Simulation summary

Within SevenNet-0 (machine-learned potential), MgMnO2 (space group P3m1) is found to have a volume of the conventional unit cell (12 atoms) of 158.6 Å³.
Ta₂Nb₃N₅ (space group C2/m, no. 12) was studied in PET-OMat-S (machine-learned potential), where its volume of the conventional unit cell equals 219.8 Å³ and its number of formula units Z equals 2.
Within HSE06+D3(BJ), NbTiS₃Te (space group P3m1, no. 156) is found to have a volume of the conventional unit cell of 117.6 Å³ and a number of formula units Z of 1.
Within r2SCAN+rVV10, Ta₂O₅(CO₂) (space group P1, no. 1) is found to have a volume of the conventional unit cell (10 atoms) of 135.8 Å³.
Within DFT (PBEsol), Ta4BN (space group I-4m2) is found to have a volume of the conventional unit cell of 166.9 Å³, a number of atoms in the cell of 12 and a volume per atom of 13.91 Å³.
Au₃Cu (space group Pm3̄m, no. 221) was studied in r2SCAN meta-GGA, where its volume of the conventional unit cell (Z = 1) equals 64.65 Å³.
Within r2SCAN+rVV10, Co₃AuSn₆ (space group R3̄m, no. 166) is found to have a volume of the conventional unit cell (hexagonal axes, 30 atoms) of 572.7 Å³ and a volume per atom of 19.09 Å³.
Within GFN1-xTB (tight binding), diamond cubic Sn is found to have a volume of the conventional unit cell (8 atoms) of 275.5 Å³ and a volume per atom of 34.43 Å³.
Mg₅InGa (space group C2/m, no. 12) was studied in r2SCAN meta-GGA, where its volume of the conventional unit cell equals 601.7 Å³ and its number of atoms in the cell equals 28.
Within HSE06+D3, Bi₂In₂TeSe₅ (space group R3m, no. 160) is found to have a volume of the conventional unit cell (hexagonal axes, 30 atoms) of 790.2 Å³.
MgSn₄N₅ (space group Immm, no. 71) was studied in PET-MAD-S 1.6 (machine-learned potential), where its volume of the conventional unit cell equals 257.7 Å³ and its number of formula units Z equals 2.
Sr3Zn6Al3Si2Ge (space group C2) was studied in r2SCAN meta-GGA, where its volume of the conventional unit cell (Z = 2) equals 592.4 Å³.
Within DFT (PBEsol), ScCuAl₂ (space group C2/m, no. 12) is found to have a volume of the conventional unit cell of 127.0 Å³, a number of formula units Z of 2 and a volume per atom of 15.87 Å³.
chalcostibite CuSbS₂ (space group Pnma, no. 62) was studied in r2SCAN+D3(BJ), where its volume of the conventional unit cell (Z = 4) equals 325.8 Å³.
Cd₃MgS₂Se₂ (space group R3m, no. 160) was studied in DFT (PBEsol), where its volume of the conventional unit cell (hexagonal axes) equals 620.2 Å³, its number of atoms in the cell equals 24 and its volume per atom equals 25.84 Å³.
Within DFT (PBEsol), Pb5S4Se (space group C2/m) is found to have a volume of the conventional unit cell of 524.6 Å³ and a number of formula units Z of 2.